Simulation summary

When PbGe4O9 (lead tetragermanate) [#188] is calculated with MACE-MPA-0 (machine-learned potential), the unit cell volume (28 atoms) is 401.0 Å³.
We ran r²SCAN on SnSi3 (tin silicide) [#166] and found that its unit cell volume (hexagonal axes) is 564.8 Å³ and its number of formula units Z is 6.